{"formula": "Li3N", "sg": "P6/mmm", "xc": "r2SCAN meta-GGA", "total magnetic moment [μB per formula unit]": 0.00}
{"formula": "trigonal VPt2Se5Te", "sg": "P3m1, No. 156", "xc": "HSE06 hybrid DFT", "remark": "another spin order may be lower", "magnetic moment per formula unit [μB]": 1.53}
{"formula": "triclinic MnFe4In", "sg": "P-1, No. 2", "xc": "r2SCAN meta-GGA", "total spin moment [μB per formula unit]": 14.45}
{"formula": "rhombohedral Ca2LaNi2Pt7", "sg": "R-3m, No. 166", "xc": "r2SCAN meta-GGA", "total spin moment per formula unit [μB]": 0.00}
{"formula": "tetragonal Eu2TiTaO6", "sg": "P4/mmm, No. 123", "xc": "r2SCAN meta-GGA", "net magnetic moment [μB per formula unit]": 13.64}
{"formula": "Cs4CuVF8", "sg": "I4/mcm", "xc": "r2SCAN meta-GGA", "remark": "another spin order may be lower", "net magnetic moment [μB per formula unit]": 3.74}
{"formula": "γ-Ni31Si12", "xc": "HSEsol", "total spin moment [μB/formula unit]": 0.00}
{"formula": "trigonal Si3Te2S", "sg": "P-3m1, No. 164", "xc": "r²SCAN+rVV10", "magnetic moment [μB per formula unit]": 0.00}
{"formula": "orthorhombic CsRbS2", "sg": "Imm2, No. 44", "xc": "r2SCAN meta-GGA", "M_tot [μB per formula unit]": 0.00}
{"formula": "tetragonal NiPtSe2", "sg": "P42/m, No. 84", "xc": "r2SCAN meta-GGA", "net moment [μB/formula unit]": 0.00}
{"formula": "monoclinic PtNiCu2", "sg": "Cm, No. 8", "xc": "DFT (PBE)", "remark": "doubtful", "total magnetization per formula unit [μ_B]": 0.25}
{"formula": "MoP", "sg": "P-6m2", "xc": "r²SCAN+D4", "magnetic moment [μB/formula unit]": 0.00}